With DFT (r2SCAN), we obtain for C15 PrOs2 a bulk modulus K of 205 GPa. Calculations on La6AsSe2S3 (C2/m) with r2SCAN+rVV10 yield a calculated band gap E_g of 0.00 eV. Calculations on Sr3Au3Ga8 (C2/m) with DFT (r2SCAN) yield an electronic density of states N(E_F) with SO coupling of 0.31 per eV per atom. With r2SCAN+rVV10 shifted to the HSE06 gap, we obtain for Cs2ReCl4F2 (C2/m) a refractive index at 589 nm in a direction 50° from the a axis of 1.68, a principal index of refraction at λ = 589 nm with vibration direction 40° from c of 1.84 and a principal refractive index at 589 nm (9° from b) of 1.84. Calculations on NiFe2O4 (P4122) with r2SCAN+rVV10 yield a ρ_calc of 5.48 g/cm3, an energy relative to the most stable decomposition products of -37 meV/atom and a cohesive energy of 5.36 eV per atom. Measurements on NiFe2O4 (spinel, Fd-3m) find a density of 5.38 g/cm³ (298 K). Calculations on In2SiTe6 (C2/c) with r2SCAN with spin–orbit coupling (remark: The undoped crystal's own electrons and holes change the coefficient by 10 μV/K or more up to 10¹⁹ per cm³ at 900 K, and the second set's often at heavier doping and lower temperature too. Those values, of which some even have their sign reversed, hang on the gap, and on giving electrons and holes the same relaxation time. r2SCAN usually makes a gap too narrow. HSE06 gives these bands a gap of 1.22 eV) yield an intrinsic conductivity normalised by the relaxation time τ at 600 K of 0.0022 ×10¹⁸ per Ω m s and an intrinsic conductivity normalised by the relaxation time τ at 900 K of 0.057 ×10¹⁸ per Ω m s. With DFT (PBEsol), we obtain for the (010) surface of Ni(NO3)2 (P-1) a surface energy of 0.12 J m-2. With MN15-L, we obtain for TiO3 (P6322) (using the IrO3 cell parameters) a DOS within ~0.2 eV of E_F of 0.143 states/eV per atom, a near-E_F spin polarization of -100 % and a largest local magnetic moment (spin contribution) of 0.706 μ_B. Calculations on diopside (CaMgSi2O6) (C2/c) (evaluated at temperature T = 600 K) with DFT (r2SCAN) yield a cubic anharmonic force as a percentage of the harmonic force at classical thermal displacements of 19, a Γ_4ph as a percentage of Γ_total for heat-carrying phonons of 15 and a percent of lattice heat conduction due to interband phonon tunneling of 21. With r2SCAN+U, we obtain for Li5Fe2(CO3)2(PO4)2 (P1) an E above hull of 39 meV/atom and a ρ_calc of 2.87 g/cm3. Calculations on PMCA Cu2ZnSnS4 with DFT (r2SCAN) yield a softest optical mode frequency at q = 0 (negative if unstable) of 69.43 cm^-1. With DFT (r2SCAN), we obtain for SrZn2 (Imma) a plasma energy ħω_p of 3.67 eV, a √⟨v_F²⟩ of 4.76 ×10⁵ m/s, a ρ_0 × λ of 20.3 ×10⁻¹⁶ Ω m², a minimum plasma frequency of 3.40 eV, a max. plasma freq. of 3.92 eV and a resistivity–mean free path product along the best axis of 20.1 ×10⁻¹⁶ Ω m².